Calculated properties

| compound | symmetry | theory | remark | result |
|---|---|---|---|---|
| WMoO6 | P4mm | PET-OMAD-S (machine-learned potential) | - | unit-cell volume (8 atoms) 111.5 Å³ |
| cubic LAO | - | r2SCAN meta-GGA | - | unit cell volume (5 atoms) 54.17 Å³ |
| V8Ir | I4/mmm | r2SCAN meta-GGA | - | cell volume V 238.3 Å³; number of atoms in the cell 18; volume per atom 13.24 Å³ |
| HfV3N4 | I4/mmm | HSE06 hybrid DFT | - | volume of the conventional unit cell 149.6 Å³; number of formula units Z 2; volume per atom 9.348 Å³ |
| Ta4MoCN4 | C2 | r2SCAN meta-GGA | - | unit-cell volume 214.4 Å³; number of atoms in the cell 20 |
| LiMnWCl6 | R3 | r²SCAN+U | - | unit-cell volume (hexagonal axes, 27 atoms) 635.9 Å³; volume per atom 23.55 Å³ |
| KLiTlSb | R3m | r²SCAN-L | - | unit cell volume (hexagonal axes, Z = 3) 388.3 Å³ |
| zirconium germanate (ZrGeO4) | P2_1/m | rigid-ion Morse (force field) | doubtful: it relaxed to a cell whose proportions differ from the given one's by over 8% | cell volume V (Z = 2) 143.6 Å³ |